Simulation summary

compound & space group & method & result \\
\hline
triclinic SrIn2CrF8 & P-1 & r2SCAN+U & electric field gradient (EFG) Vzz at strontium nuclei -5.73 ×10²¹ V/m²; electric field gradient asymmetry η at the strontium nucleus 0.66; modulus of the strontium nuclear quadrupole coupling e²Qq/h 42.3 MHz; highest nuclear quadrupole resonance frequency of strontium 6.79 MHz; electric field gradient (EFG) Vzz at indium nuclei -13.3 ×10²¹ V/m²; electric field gradient asymmetry η at the indium nucleus 0.36 \\
Na3BiSc2Te6 & C2/m & r2SCAN+rVV10 & electric field gradient (EFG) Vzz at bismuth nuclei -7.58 ×10²¹ V/m²; electric field gradient asymmetry η at the bismuth nucleus 0.00; modulus of the bismuth nuclear quadrupole coupling e²Qq/h 77.4 MHz; highest nuclear quadrupole resonance frequency of bismuth 12.9 MHz; electric field gradient (EFG) Vzz at scandium nuclei -0.105 ×10²¹ V/m²; electric field gradient asymmetry η at the scandium nucleus 0.07 \\
monoclinic Rh2PtZn & Cm & r2SCAN & electric field gradient (EFG) Vzz at zinc nuclei 2.66 ×10²¹ V/m²; electric field gradient asymmetry η at the zinc nucleus 0.33; modulus of the zinc nuclear quadrupole coupling e²Qq/h 7.85 MHz; highest nuclear quadrupole resonance frequency of zinc 2.31 MHz \\
NiMnFeS3 & P21/m & r2SCAN+rVV10 & electric field gradient (EFG) Vzz at nickel nuclei 3.84 ×10²¹ V/m²; electric field gradient asymmetry η at the nickel nucleus 0.67; modulus of the nickel nuclear quadrupole coupling e²Qq/h 15.1 MHz; highest nuclear quadrupole resonance frequency of nickel 8.06 MHz; electric field gradient (EFG) Vzz at manganese nuclei 1.66 ×10²¹ V/m²; electric field gradient asymmetry η at the manganese nucleus 0.19 \\
Ba2CuAsP & Pmmn & r2SCAN+rVV10 & electric field gradient (EFG) Vzz at barium nuclei 4.78 ×10²¹ V/m²; electric field gradient asymmetry η at the barium nucleus 0.53; modulus of the barium nuclear quadrupole coupling e²Qq/h 27.3 MHz; highest nuclear quadrupole resonance frequency of barium 14.3 MHz; electric field gradient (EFG) Vzz at copper nuclei 6.38 ×10²¹ V/m²; electric field gradient asymmetry η at the copper nucleus 0.05 \\
orthorhombic HfZr3Ir2 & Pmc21 & r2SCAN & electric field gradient (EFG) Vzz at hafnium nuclei -10.9 ×10²¹ V/m²; modulus of the hafnium nuclear quadrupole coupling e²Qq/h 884 MHz; highest nuclear quadrupole resonance frequency of hafnium 187 MHz \\
monoclinic MnNiSi2 & Cm & r2SCAN & electric field gradient (EFG) Vzz at manganese nuclei -4.92 ×10²¹ V/m²; electric field gradient asymmetry η at the manganese nucleus 0.75; modulus of the manganese nuclear quadrupole coupling e²Qq/h 39.3 MHz; highest nuclear quadrupole resonance frequency of manganese 10.8 MHz; electric field gradient (EFG) Vzz at nickel nuclei -2.02 ×10²¹ V/m²; electric field gradient asymmetry η at the nickel nucleus 0.02 \\
NiSe & R-3m & r2SCAN+rVV10 & electric field gradient (EFG) Vzz at nickel nuclei 4.63 ×10²¹ V/m²; electric field gradient asymmetry η at the nickel nucleus 0.00; modulus of the nickel nuclear quadrupole coupling e²Qq/h 18.1 MHz; highest nuclear quadrupole resonance frequency of nickel 9.06 MHz; electric field gradient (EFG) Vzz at selenium nuclei -3.07 ×10²¹ V/m²; electric field gradient asymmetry η at the selenium nucleus 0.00 \\
La5YBi6 & C2/m & r2SCAN+rVV10 & electric field gradient (EFG) Vzz at yttrium nuclei 0.10 ×10²¹ V/m²; electric field gradient asymmetry η at the yttrium nucleus 0.64 \\
tetragonal NdZnAsO & P4/nmm & r2SCAN & electric field gradient (EFG) Vzz at zinc nuclei -0.82 ×10²¹ V/m²; electric field gradient asymmetry η at the zinc nucleus 0.00; modulus of the zinc nuclear quadrupole coupling e²Qq/h 2.41 MHz; highest nuclear quadrupole resonance frequency of zinc 0.722 MHz; electric field gradient (EFG) Vzz at arsenic nuclei -0.077 ×10²¹ V/m²; electric field gradient asymmetry η at the arsenic nucleus 0.00 \\
Sn2NbCl8 & C2/m & r2SCAN+rVV10 & electric field gradient (EFG) Vzz at tin nuclei -8.24 ×10²¹ V/m²; electric field gradient asymmetry η at the tin nucleus 0.32; electric field gradient (EFG) Vzz at niobium nuclei 6.27 ×10²¹ V/m²; electric field gradient asymmetry η at the niobium nucleus 0.34; modulus of the niobium nuclear quadrupole coupling e²Qq/h 48.5 MHz; highest nuclear quadrupole resonance frequency of niobium 8.01 MHz \\
monoclinic Sc8MgNi2 & C2/m & r2SCAN & electric field gradient (EFG) Vzz at magnesium nuclei 0.86 ×10²¹ V/m²; electric field gradient asymmetry η at the magnesium nucleus 0.08; modulus of the magnesium nuclear quadrupole coupling e²Qq/h 4.14 MHz; highest nuclear quadrupole resonance frequency of magnesium 1.24 MHz; electric field gradient (EFG) Vzz at nickel nuclei 6.83 ×10²¹ V/m²; electric field gradient asymmetry η at the nickel nucleus 0.16 \\
tetragonal NiCu3 & I4/mmm & r2SCAN & electric field gradient (EFG) Vzz at nickel nuclei -0.33 ×10²¹ V/m²; electric field gradient asymmetry η at the nickel nucleus 0.00; modulus of the nickel nuclear quadrupole coupling e²Qq/h 1.31 MHz; highest nuclear quadrupole resonance frequency of nickel 0.653 MHz \\
Li4AlSbO6 & C2 & r2SCAN & electric field gradient (EFG) Vzz at aluminum nuclei 0.28 ×10²¹ V/m²; electric field gradient asymmetry η at the aluminum nucleus 0.40; modulus of the aluminum nuclear quadrupole coupling e²Qq/h 0.989 MHz; highest nuclear quadrupole resonance frequency of aluminum 0.288 MHz; electric field gradient (EFG) Vzz at antimony nuclei 2.91 ×10²¹ V/m²; electric field gradient asymmetry η at the antimony nucleus 0.72 \\
triclinic Pt4Cu5Al & P-1 & r2SCAN & electric field gradient (EFG) Vzz at aluminum nuclei 2.17 ×10²¹ V/m²; electric field gradient asymmetry η at the aluminum nucleus 0.25; modulus of the aluminum nuclear quadrupole coupling e²Qq/h 7.70 MHz; highest nuclear quadrupole resonance frequency of aluminum 2.28 MHz \\
tetragonal Fr2GaF5 & P4/mmm & r2SCAN & electric field gradient (EFG) Vzz at francium nuclei 23.6 ×10²¹ V/m²; electric field gradient asymmetry η at the francium nucleus 0.87; electric field gradient (EFG) Vzz at gallium nuclei 9.63 ×10²¹ V/m²; electric field gradient asymmetry η at the gallium nucleus 0.00; modulus of the gallium nuclear quadrupole coupling e²Qq/h 39.8 MHz; highest nuclear quadrupole resonance frequency of gallium 19.9 MHz \\